DFT results

HgCd2ZnTe4 (I-4, #82) was studied in DFT (PBEsol), where its elastic Debye temperature equals 166.3 K.

MnCoB (Ima2, #46) was studied in SevenNet-0 (machine-learned potential), where its elastic Debye temperature equals 529.4 K.

VCu2 (Cmcm) was studied in MACE-MPA-0 (machine-learned potential), where its elastic Debye temperature equals 362.1 K.

La2ZrSn2 (Immm) was studied in r2SCAN meta-GGA, where its elastic Debye temperature equals 249.7 K.

Within r2SCAN meta-GGA, La2Pt3Si (Pmm2, #25) is found to have an elastic Debye temperature of 180.0 K.

Within HSEsol, MoFeGa (I4mm, #107) (remark: doubtful) is found to have an elastic Debye temperature of 500.3 K.

Within r2SCAN meta-GGA, AlNiO3 (R3c) is found to have an elastic Debye temperature of 766.4 K.

Sr2TlInCl6 (R3, #146) was studied in DFT (PBEsol), where its elastic Debye temperature equals 135.8 K.